Calculated properties

crystal & symmetry & system & theory & result \\
\hline
NaSbP$_{2}$S$_{6}$ & P2$_{1}$ & holes & r2SCAN+SOC & S at carrier concentration 1e+18 cm⁻³ and T = 900 K 765 μV K⁻¹; S at carrier concentration 1e+19 cm⁻³ and T = 900 K 567 μV K⁻¹; S at carrier concentration 1e+20 cm⁻³ and T = 900 K 370 μV K⁻¹; S at carrier concentration 1e+21 cm⁻³ and T = 900 K 183 μV K⁻¹ \\
MgSc2SnO6 & R3 & electrons & HSE06+SOC & S at carrier concentration 1e+18 cm⁻³ and T = 900 K -557 μV K⁻¹; S at carrier concentration 1e+19 cm⁻³ and T = 900 K -360 μV K⁻¹; S at carrier concentration 1e+20 cm⁻³ and T = 900 K -176 μV K⁻¹ \\
ZnIn2Te2S2 & P1 & holes & r2SCAN+SOC & S at carrier concentration 1e+18 cm⁻³ and T = 900 K 639 μV K⁻¹; S at carrier concentration 1e+19 cm⁻³ and T = 900 K 442 μV K⁻¹; S at carrier concentration 1e+20 cm⁻³ and T = 900 K 253 μV K⁻¹; S at carrier concentration 1e+21 cm⁻³ and T = 900 K 107 μV K⁻¹ \\
ZnSiN2 & I-42d & holes & r2SCAN+SOC & S at carrier concentration 1e+18 cm⁻³ and T = 900 K 841 μV K⁻¹; S at carrier concentration 1e+19 cm⁻³ and T = 900 K 643 μV K⁻¹; S at carrier concentration 1e+20 cm⁻³ and T = 900 K 446 μV K⁻¹; S at carrier concentration 1e+21 cm⁻³ and T = 900 K 256 μV K⁻¹ \\